Simulation summary

We ran PBEsol+DMFT on K2NiF4-type distrontium ruthenate (001) (Sr2RuO4) (19.0 Å thick film) and found that its Sommerfeld coefficient γ is 18.823 mJ/(mol K²).
When O$_{5}$PRu$_{2}$ (space group I4$_{1}$/amd) is calculated with PBEsol+DMFT, the Sommerfeld coefficient γ is 2.536 mJ/(mol K²).
When Co$_{2}$Ni$_{3}$Pd$_{3}$ (space group P2/m) is calculated with PBEsol+DMFT, the Sommerfeld coefficient γ is 182.40 mJ/(mol K²).
We ran PBEsol+DMFT on a 2D sheet of Co$_{2}$Se$_{3}$Ti (space group P2$_{1}$/m) (1 ML) and found that its Sommerfeld coefficient γ is 68.04 mJ/(mol K²).
When LaRhSi$_{3}$ (space group I4mm) is calculated with PBEsol+DMFT, the Sommerfeld coefficient γ is 3.820 mJ/(mol K²). When it is measured, the Sommerfeld coefficient is 6.05 mJ/(mol K²) (BaNiSn3 type, heat capacity).
We ran PBEsol+DMFT on BiMoTi$_{4}$ (space group C2/m) and found that its Sommerfeld coefficient γ is 9.720 mJ/(mol K²).
We ran PBEsol+DMFT on LiRu$_{3}$Y$_{2}$ (space group R$\bar{3}$m) and found that its Sommerfeld coefficient γ is 16.524 mJ/(mol K²).
We ran PBEsol+DMFT on AlPd$_{2}$SrTi (space group I$\bar{4}$m2) (constrained to the SrScPd$_{2}$Al lattice) and found that its Sommerfeld coefficient γ is 22.115 mJ/(mol K²).
We ran PBEsol+DMFT on Co$_{2}$GePtSi (space group Amm2) and found that its Sommerfeld coefficient γ is 19.335 mJ/(mol K²).
We ran PBEsol+DMFT on Ge$_{2}$Ir$_{3}$SiV$_{3}$ (space group P$\bar{6}$2m) (constrained to the Nb$_{3}$Ir$_{3}$Ge$_{2}$Si lattice) and found that its Sommerfeld coefficient γ is 161.91 mJ/(mol K²).
We ran PBEsol+DMFT on Ba$_{3}$Co$_{2}$CuLa$_{6}$ (space group P$\bar{3}$1m) and found that its Sommerfeld coefficient γ is 30.85 mJ/(mol K²).
When molybdenum triselenide (MoSe3) (space group P6$_{3}$22) is calculated with PBEsol+DMFT, the Sommerfeld coefficient γ is 5.304 mJ/(mol K²).
We ran PBEsol+DMFT on Fe$_{4}$ReV (space group F$\bar{4}$3m) and found that its Sommerfeld coefficient γ is 76.68 mJ/(mol K²).
We ran PBEsol+DMFT on FeOSe$_{2}$Y (space group C2/m) and found that its Sommerfeld coefficient γ is 57.00 mJ/(mol K²).
We ran PBEsol+DMFT on AgCu$_{2}$InNi$_{2}$ (space group P$\bar{6}$m2) and found that its Sommerfeld coefficient γ is 11.814 mJ/(mol K²).
We ran PBEsol+DMFT on Rh$_{8}$Sn (space group I4/mmm) and found that its Sommerfeld coefficient γ is 50.679 mJ/(mol K²).
When Co$_{2}$YZn (space group R3m) is calculated with PBEsol+DMFT, the Sommerfeld coefficient γ is 41.96 mJ/(mol K²).
When Ni$_{5}$Pt$_{4}$ (space group I4/mmm) is calculated with PBEsol+DMFT, the Sommerfeld coefficient γ is 73.836 mJ/(mol K²).
We ran PBEsol+DMFT on Zr3PtNi2Zn3 (space group P-62m) and found that its Sommerfeld coefficient γ is 14.148 mJ/(mol K²).
When Ni$_{4}$Pt (space group Immm) is calculated with PBEsol+DMFT, the Sommerfeld coefficient γ is 71.55 mJ/(mol K²).
When NbPd (space group P4/mmm) is calculated with PBEsol+DMFT, the Sommerfeld coefficient γ is 4.200 mJ/(mol K²).
We ran PBEsol+DMFT on Co$_{2}$SiTi (space group Fm$\bar{3}$m) and found that its Sommerfeld coefficient γ is 20.564 mJ/(mol K²).
When HfSiTi (space group P4/nmm) is calculated with PBEsol+DMFT, the Sommerfeld coefficient γ is 7.404 mJ/(mol K²).
When Ba$_{3}$Ni$_{2}$O$_{6}$ (space group I4/mmm) is calculated with PBEsol+DMFT, the Sommerfeld coefficient γ is 60.85 mJ/(mol K²).